Sr$_{3}$HfTi$_{2}$O$_{9}$ (Cmmm) / MACE-MPA-0 (machine-learned potential) / conventional cell volume (30 atoms): 387.4 Å³ / volume per atom: 12.91 Å³
BaZrN$_{2}$ (I$\bar{4}$2d) / SCAN / cell volume (16 atoms): 310.4 Å³
ZrTiCSe (P$\bar{3}$m1) / r2SCAN / unit cell volume: 119.9 Å³ / number of atoms in the cell: 8
Na$_{2}$CuP (Cmcm) / r²SCAN+rVV10 / conventional cell volume (16 atoms): 305.9 Å³
Mg$_{2}$PbSiPAs$_{3}$ (P1) / r2SCAN / cell volume (Z = 1): 204.1 Å³ / volume per atom: 25.51 Å³
Ba$_{2}$Au$_{3}$Ga (Pmm2) / HSE06 / unit cell volume (6 atoms): 171.7 Å³
KBi2 (Fd-3m) / PET-OMAD-S (machine-learned potential) / unit cell volume (24 atoms): 841.3 Å³
Ga$_{4}$BSb$_{5}$ (I$\bar{4}$m2) / BLYP+D3(BJ) / unit cell volume: 537.5 Å³ / number of atoms in the cell: 20